1. cubic perovskite KZnF3: MS2 unit cell volume 66.25 Å³, number of atoms in the cell 5
2. Zr6CoAs2 in P-62m: r2SCAN meta-GGA unit cell volume 174.2 Å³, number of formula units Z 1
3. Sr2PbTiO6 in I4/m: DFT (PBE) unit cell volume 273.0 Å³, number of formula units Z 2, volume per atom 13.65 Å³
4. RuNiAl2 in P4/mmm: SevenNet-l3i5 (machine-learned potential) unit cell volume 52.26 Å³, number of formula units Z 1